Crystal; Space group; Functional; Resistivity times mean free path along worst axis [×10⁻¹⁶ Ω m²]
TiVMoRh; P4mm; DFT-r2SCAN; 29.0
Pd4AuBi2; C2/m; DFT-r2SCAN; 22.8